DFT results

crystal & space group & method & result \\
\hline
CoPtAl5 & Cm & EAM (force field) & lowest optical phonon at the zone centre (negative if imaginary) 89.63 cm⁻¹ \\
BaAlF6 & Fm-3m & mBEEF & volume 21.1 Å³ per atom \\